DFT results

Within rev-vdW-DF2, a 2D sheet of PbBr₂ [P3̄m1] (2-layer) is found to have a cleaving energy of 0.18 J/m².
A 2D sheet of Bi₂InSbTe₆ [Cm] (2-layer) was studied in PBE+D3(BJ), where its cleaving energy equals 0.46 J/m².
A 2D sheet of Bi₄Sb₂Se₃Te₆ [Cm] (thickness 1 layer) was studied in PBE+D3(BJ), where its cleaving energy equals 0.43 J/m².
A 2D sheet of LiAuI₄ [P2₁/c] (thickness 1 layer) was studied in MACE-MPA-0+D3(BJ) (machine-learned potential), where its cleaving energy equals 0.26 J/m².
A 2D sheet of HfSTe [P3m1] (thickness 1 layer) was studied in PBE+D3(BJ), where its cleaving energy equals 0.43 J/m².
A 2D sheet of hexagonal graphite (C) (4-layer) was studied in LDA (remark: doubtful), where its cleaving energy equals 0.18 J/m².
Within PBE+D3(BJ), a sheet of hexagonal GaTe [P63/mmc] (2 layers) is found to have a cleaving energy of 0.31 J/m².
Within LDA, a 2D sheet of 3R-MoS₂ [R3m] (thickness 1 layer) is found to have a cleaving energy of 0.38 J/m².
Within PBE+D3(BJ), a 2D sheet of Sn₄S₄Te₃Se [P3m1] (2-layer) is found to have a cleaving energy of 0.41 J/m².
A 2D sheet of Ta₂PdSe₆ [C2/m] (thickness 1 layer) was studied in PBE (remark: doubtful: it includes the strain energy of another functional's geometry), where its cleaving energy equals -0.09 J/m².
Within PBE+D3(BJ), a 2D sheet of PtS₂ [P3̄m1] (4-layer) is found to have a cleaving energy of 0.62 J/m².
A 2D sheet of MoSTe [R3m] (2-layer) was studied in SevenNet-l3i5+D3(BJ) (machine-learned potential), where its cleaving energy equals 0.59 J/m².
A 2D sheet of HgSiCSe [R3m] (2-layer) was studied in PBE+D3(BJ), where its cleaving energy equals 0.44 J/m².
Within PET-OMAD-S+D3(BJ) (machine-learned potential), a sheet of Ga2SeS [P3m1] (2 layers) is found to have a cleaving energy of 0.53 J/m².
Within PBE+D4, a 2D sheet of ordered GaTe₀.₅Se₀.₅ [P3̄m1] (thickness 1 layer) is found to have a cleaving energy of 0.35 J/m².
A 2D sheet of AlCl₃ [C2/m] (thickness 1 layer) was studied in PET-OMat-S+D3(BJ) (machine-learned potential), where its cleaving energy equals 0.19 J/m².
Within r2SCAN+D3(BJ), a sheet of HfTiS2Se2 [P2/m] (2 layers) is found to have a cleaving energy of 0.38 J/m².
A 2D sheet of Bi₂Te₃ [R3̄m] (thickness 1 layer) was studied in vdW-DF-C09, where its cleaving energy equals 0.45 J/m².
Within r2SCAN+D3(BJ), a 2D sheet of AgP₂SbSe₆ [C2] (2-layer) is found to have a cleaving energy of 0.29 J/m².
Within SevenNet-l3i5+D3(BJ) (machine-learned potential), a sheet of WMo2S3Se3 [Cm] (2 layers) is found to have a cleaving energy of 0.58 J/m².
A 2D sheet of ZrTe₅ [Cmcm] (2-layer) was studied in r2SCAN+D3(BJ) (remark: doubtful), where its cleaving energy equals 0.29 J/m².
Within PBE+D3(BJ), a 2D sheet of HfZrS₃Se [Pm] (thickness 1 layer) is found to have a cleaving energy of 0.40 J/m².
A 2D sheet of ZrSn₃S₈ [P2/m] (2-layer) was studied in PBE+D3(BJ), where its cleaving energy equals 0.35 J/m².
A 2D sheet of α-SnO [P4/nmm] (3-layer) was studied in rev-vdW-DF2, where its cleaving energy equals 0.42 J/m².
A 2D sheet of ordered PtS₀.₅Te₀.₅ [R3m] (3-layer) was studied in PBE+D3(BJ), where its cleaving energy equals 0.98 J/m².
A 2D sheet of BN [Fmm2] (thickness 1 layer) was studied in LDA, where its cleaving energy equals 0.31 J/m².
A 2D sheet of 2H-NbS₂ [P6₃/mmc] (2-layer) was studied in PBE+D3(BJ), where its cleaving energy equals 0.55 J/m².
Within r2SCAN+rVV10, a 2D sheet of Sc₂Ge₂S₅ [P3̄m1] (2-layer) is found to have a cleaving energy of 0.28 J/m².
A 2D sheet of ordered HfS₁.₅Se₀.₅ [Cm] (thickness 1 layer) was studied in PBEsol+D3(BJ), where its cleaving energy equals 0.64 J/m².
Within PET-OMAD-S+D3(BJ) (machine-learned potential), a 2D sheet of CdI2-type HfS₂ (2-layer) is found to have a cleaving energy of 0.68 J/m².
Within MACE-MPA-0+D3(BJ) (machine-learned potential), a 2D sheet of Bi₄AsTe₄Cl [C2/m] (2-layer) is found to have a cleaving energy of 0.43 J/m².
Within PBE+D3(BJ), a 2D sheet of Hf₂Zr₂Se₅Te₃ [Pm] (2-layer) is found to have a cleaving energy of 0.47 J/m².